Calculated properties

Within r2SCAN, tetragonal SnAl4Au3La2 in P-4m2 is found to have a worst-axis ρ0λ of 42.1 ×10⁻¹⁶ Ω m². Within r2SCAN, orthorhombic Zn6Pd5Ca3 in Pmmn is found to have a worst-axis ρ0λ of 24.3 ×10⁻¹⁶ Ω m². Ca2MgZn3In4 in P-4m2 was studied in r2SCAN, where its worst-axis ρ0λ equals 26.8 ×10⁻¹⁶ Ω m². Within r2SCAN, orthorhombic NiCoSc2 in Amm2 is found to have a worst-axis ρ0λ of 40.1 ×10⁻¹⁶ Ω m². Within r2SCAN, orthorhombic AlAg2Sc3 in Cmmm is found to have a worst-axis ρ0λ of 14.5 ×10⁻¹⁶ Ω m². Within r2SCAN, VW6Cr in Cmmm is found to have a worst-axis ρ0λ of 9.86 ×10⁻¹⁶ Ω m². tetragonal BiAu2Pd in P4/mmm was studied in r2SCAN, where its worst-axis ρ0λ equals 14.2 ×10⁻¹⁶ Ω m². Within r2SCAN, tetragonal Rh2MgGe in P4/mmm is found to have a worst-axis ρ0λ of 29.9 ×10⁻¹⁶ Ω m².